Simulation summary

Formula	Space group	Functional	Result
Pd2SrSiP	I4mm	DFT (r2SCAN)	rigidity modulus 50.6 GPa; modulus of elasticity 132 GPa; Poisson ratio (ν) 0.30; theoretical density 6.65 g/cm3; bulk modulus (K) 110 GPa; elastic anisotropy (universal index) 0.33
ZnCu2La	P63/mmc	DFT (r2SCAN)	ρλ product along the least favorable axis 25.0 ×10⁻¹⁶ Ω m²
Ag2Mg10Y	Fmmm	DFT (r2SCAN)	volume-normalised absorption cross-section of a small spherical particle in water over 400–700 nm 12 μm²/μm³; volume-normalised absorption cross-section of a small spherical particle in water over 700–1350 nm 3.8 μm²/μm³
BeHg3Se4	I-42m	DFT (r2SCAN)	r2SCAN band gap without spin-orbit coupling 0.33 eV
TiHfAs2Te2	Imm2	DFT (r2SCAN)	volume per atom 21.4 Å3/atom
Pt3NiTe4	Fmmm	SevenNet-l3i5 (machine-learned potential)	E_form -0.24 eV/atom
PTeS3	P21/c	r2SCAN+rVV10	rigidity modulus 7.5 GPa; modulus of elasticity 19.0 GPa; Poisson ratio (ν) 0.26; theoretical density 3.19 g/cm3; bulk modulus (K) 11.5 GPa; elastic anisotropy (universal index) 6.2
ZrRu2O7	P21	r2SCAN+rVV10	largest atomic magnetic moment 1.12 μ_B; spontaneous magnetization 0.00 T